Calculated properties

monoclinic Ba2As2O5 (P21/c, No. 14) / DFT-r2SCAN / calculated bandgap energy 3.38 eV
triclinic Mg8TiSn7N16 (P1, No. 1) / DFT-HSE06 / calculated bandgap energy 2.38 eV
orthorhombic RbAuO2 (Cmcm, No. 63) / WC / calculated bandgap energy 1.53 eV
monoclinic SnSeTe (P21/m, No. 11) / DFT (LDA) / calculated bandgap energy 0.00 eV
rhombohedral Cd3Hg2Se5 (R3m, No. 160), same cell size and shape as Cd3Hg2S5 / TPSS (remark: doubtful: the gap is so narrow that the bands may be crossed or inverted) / calculated bandgap energy 0.08 eV
monoclinic potassium dichloroiodate (C2/c, No. 15) / DFT-HSE06 / calculated bandgap energy 3.37 eV
orthorhombic Ru2NiPtO8 (Immm, No. 71) / DFT-r2SCAN / calculated bandgap energy 0.00 eV
Li3TeSe3Cl (R3m) / DFT-HSE06 / calculated bandgap energy 2.57 eV
tetragonal Cs2KYBr6 (P4/mmm, No. 123), P4/mmm chemical order, 33% hetero-pairs / HLE17 / calculated bandgap energy 2.76 eV
Lu2WO6 (P2/c) / r²SCAN+U / calculated bandgap energy 3.70 eV
orthorhombic rubidium pentafluoroantimonate (Cmcm, No. 63) / DFT-HSE06 / calculated bandgap energy 6.12 eV
tetragonal TaSbO5 (P4/n, No. 85) / vdW-DF3-opt2 / calculated bandgap energy 2.01 eV
Ag5Cu3 (P4/mmm), -1.5% uniaxial strain along [110] / DFT-HSE06 / calculated bandgap energy 0.00 eV
rhombohedral MgCdS2 (R3m, No. 160) / GW (G0W0 from r²SCAN) / calculated bandgap energy 3.47 eV
orthorhombic KGdMnSe3 (Cmcm, No. 63) / r²SCAN+rVV10 / calculated bandgap energy 1.98 eV
rhombohedral Zr2AlC (R3m, No. 160) / HSE12 / calculated bandgap energy 0.00 eV
trigonal Pb3Mn5V2O16 (P-3m1, No. 164) / r²SCAN+U / calculated bandgap energy 0.85 eV
orthorhombic Pt2CuGa (Pmmm, No. 47) / HISS+SOC / calculated bandgap energy 0.00 eV
MgRuCoSi (F-43m), (110) surface, 12.3 Å film / DFT-r2SCAN / calculated bandgap energy 0.00 eV
hexagonal Be9Sc2N8 (P63/mmc, No. 194) / DFT-HSE06 / calculated bandgap energy 2.42 eV
AgMnBr6 (C2/m) / DFT-HSE06 / calculated bandgap energy 0.06 eV
tetragonal BeCdSn2P4 (I-4, No. 82) / r²SCAN+rVV10 / calculated bandgap energy 1.17 eV
BaPb2Te3 (P-3m1) / DFT-HSE06 / calculated bandgap energy 1.79 eV
orthorhombic CaHoCuSe2S (Cmcm, No. 63) / DFT-HSE06 (remark: 4f levels left out) / calculated bandgap energy 1.84 eV